Compound	Space group	Method	Result
Ni12ZnSn3	P4/mmm	r²SCAN	per-atom electron population of the occupied Sn(5p) states 3.0; DOS-weighted average of E − EF over occupied Sn 5p states -4.54 eV
YScGe	P-62m	r²SCAN	per-atom electron population of the occupied Ge(4p) states 3.4; DOS-weighted average of E − EF over occupied Ge 4p states -2.33 eV
Cl2KPuTe	No. 63	r2SCAN+rVV10	per-atom electron population of the occupied K(3p) states 6.0; DOS-weighted average of E − EF over occupied K 3p states -13.82 eV; per-atom electron population of the occupied Pu(6d) states 2.1; per-atom electron population of the occupied Pu(5f) states 5.3; DOS-weighted average of E − EF over occupied Pu 5f states -1.35 eV; per-atom electron population of the occupied Te(5s) states 1.6
Cu3Pt4	No. 12	r²SCAN	per-atom electron population of the occupied Pt(5d) states 9.1; DOS-weighted average of E − EF over occupied Pt 5d states -3.24 eV; per-atom electron population of the occupied Cu(3d) states 9.7; DOS-weighted average of E − EF over occupied Cu 3d states -2.41 eV